First-principles data

With r²SCAN, we obtain for B₃C₂Y₂ [Cmmm] a shear modulus of 62.1 GPa, a Young's modulus of 164 GPa, a Poisson ratio of 0.32, a density of 4.59 g/cm³, a hydrostatic bulk modulus of 152 GPa and a universal anisotropy index of 19.

With r²SCAN, we obtain for Al₄Co₃Ir [P4/mmm] a shear modulus of 133 GPa, a Young's modulus of 326 GPa, a Poisson ratio of 0.23, a density of 8.30 g/cm³, a hydrostatic bulk modulus of 200 GPa and a universal anisotropy index of 0.16.